Computed values

1. interface of AlxGa1−xN (x = 0.375) with InxAl1−xN (x = 0.125), strained to AlN (0001): HSE06 with spin–orbit coupling CBM of In0.125Al0.875N relative to Al0.375Ga0.625N 0.141 eV, calculated bandgap of Al0.375Ga0.625N 4.13 eV, calculated bandgap of In0.125Al0.875N 4.46 eV
2. In0.1875Ga0.8125P0.6875Sb0.3125/GaP0.5625Sb0.4375 on InP(001): HSE06 with spin–orbit coupling CBM of GaP0.5625Sb0.4375 relative to In0.1875Ga0.8125P0.6875Sb0.3125 0.105 eV, VBM of In0.1875Ga0.8125P0.6875Sb0.3125 relative to GaP0.5625Sb0.4375 -0.0321 eV, calculated bandgap of In0.1875Ga0.8125P0.6875Sb0.3125 0.967 eV, calculated bandgap of GaP0.5625Sb0.4375 1.04 eV